Sc3O4 in Cmcm; PBEsol; magnetic moment: 0.00 μB per formula unit
CaMoO3 in Pnma; vdW-DF3-opt2; magnetic moment: 0.00 μB per formula unit
RbRh2Sb2 in I4/mmm; r2SCAN+rVV10; magnetic moment: 0.00 μB per formula unit
VO2F in C2/m; r2SCAN; magnetic moment: 0.00 μB per formula unit
Y2MnRe3Al4C2 in Fmmm; HSE06 (remark: doubtful; another spin order may be lower); magnetic moment: 1.76 μB per formula unit
RbNp(PO4)2 in P-3; r2SCAN; magnetic moment: 2.00 μB per formula unit
Sc6Co2Ir in Immm; r2SCAN; magnetic moment: 0.00 μB per formula unit
Fr2MoAgBr6 in Fm-3m; HSE06 (remark: another spin order may be lower); magnetic moment: 3.0 μB per formula unit